Formula & Symmetry & Theory & Result \\
\hline
Y₂OSe₂ & Ibam & r2SCAN & conventional cell volume 426.4 Å³; number of formula units Z 4 \\
Li₄MoTc₂O₁₂ & Pnma & r2SCAN & unit cell volume 927.2 Å³; number of atoms in the cell 76 \\
ScY₃Ag₂ & P4/mmm & AM05 & volume of the conventional unit cell (6 atoms) 147.7 Å³; volume per atom 24.62 Å³ \\
Sr₂AgSb & R-3m & rVV10 & volume of the conventional unit cell (hexagonal axes) 381.3 Å³; number of atoms in the cell 12 \\
La₂AlI₃ & P-3m1 & PBEsol & cell volume V (12 atoms) 434.6 Å³ \\
Rb2CsScF6 & I4/m & LDA & cell volume (20 atoms) 371.9 Å³; volume per atom 18.59 Å³ \\
Mg₂CoZnCu₂ & C2/m & r2SCAN & unit cell volume 168.1 Å³; number of formula units Z 2; volume per atom 14.01 Å³ \\
YGa₄ & Imma & r2SCAN & volume of the unit cell 374.4 Å³; number of atoms in the cell 20 \\
C14 TiZn₂ & - & r2SCAN & cell volume (Z = 4) 177.1 Å³; volume per atom 14.76 Å³ \\
Au₂AgCu₂In₂ & C2/m & PET-OMAD-S (machine-learned potential) & unit cell volume 232.6 Å³; number of atoms in the cell 14 \\
CuPb₅ & P4/mmm & PBEsol & conventional cell volume 160.5 Å³; number of atoms in the cell 6 \\
TlIn & R-3m & PBEsol & unit cell volume (hexagonal axes) 159.8 Å³; number of formula units Z 3; volume per atom 26.63 Å³ \\
Ga₂IrO₅ & P2/m & r²SCAN+rVV10 & cell volume 353.6 Å³; number of atoms in the cell 32 \\
Li2GaAlSe4 & I-42m & PBEsol & unit-cell volume (16 atoms) 362.4 Å³ \\
CoPtCu2 & P4mm & r2SCAN & unit-cell volume 49.79 Å³; number of atoms in the cell 4; volume per atom 12.45 Å³ \\
VFe₄Rh & F-43m & r2SCAN & volume of the conventional unit cell (Z = 4) 304.1 Å³ \\
Y₂AuGe & Amm2 & r2SCAN & volume of the conventional unit cell 190.0 Å³; number of atoms in the cell 8; volume per atom 23.75 Å³ \\
Cs₂Li₂ZrPo₄ & C2/m & r2SCAN & conventional cell volume (18 atoms) 655.9 Å³ \\
PbHfO₂S & P4/mmm & PBEsol & cell volume V (Z = 1) 86.05 Å³ \\
AgCu₅Sn₂ & Amm2 & PBEsol & cell volume (Z = 2) 234.3 Å³ \\
Ta₁₉Ir₁₈Cu₃ & Pmm2 & r2SCAN & unit cell volume (40 atoms) 647.6 Å³ \\
MgLaCu₂Al & I-4m2 & r2SCAN & volume of the conventional unit cell (Z = 2) 197.8 Å³ \\
FePO₄ & Pbca & r²SCAN+U & volume of the conventional unit cell 762.2 Å³; number of atoms in the cell 48; volume per atom 15.88 Å³ \\
TaIrSi₂ & Pmn2₁ & PBE & unit cell volume 116.2 Å³; number of formula units Z 2 \\